Calculated properties

Within r2SCAN, Cu2InAlSeS3 (P1) is found to have a total magnetic moment of 0.00 μB per formula unit.
Within vdW-DF2, Cs2RuBr2Cl4 (I4/mmm) (remark: other calculations of this phase find no net moment) is found to have a total magnetic moment of 2.00 μB per formula unit.
Within r2SCAN, bismuth antimonide (R-3m) is found to have a total magnetic moment of 0.00 μB per formula unit.
Within r2SCAN+D3(BJ), TaV2S3Se3 (Cm) (remark: another spin order may be lower) is found to have a total magnetic moment of 2.88 μB per formula unit.
CsLiMnO3 (Cmcm) was studied in PBE+U, where its total magnetic moment equals 0.00 μB per formula unit.
Cu3Nb2O8 (P-1) was studied in HSE06, where its total magnetic moment equals 0.00 μB per formula unit.
Be4B6O13 (I-43m) was studied in r2SCAN, where its total magnetic moment equals 0.00 μB per formula unit.
MnAlSi (P4/mmm) was studied in r2SCAN, where its total magnetic moment equals 0.00 μB per formula unit.
Within PBEsol, PrZnPO (R-3m) (remark: other calculations of this phase find no net moment) is found to have a total magnetic moment of 2.0 μB per formula unit.
PdNi12Ag3 (P4/mmm) was studied in MS-B86bl (remark: another spin order may be lower), where its total magnetic moment equals 7.94 μB per formula unit.
Within PBEsol, CdMnSe2 (Pmm2) (remark: not the ground state) is found to have a total magnetic moment of 5.0 μB per formula unit.
La2Mg3N4 (P2_1/c) was studied in r2SCAN, where its total magnetic moment equals 0.00 μB per formula unit.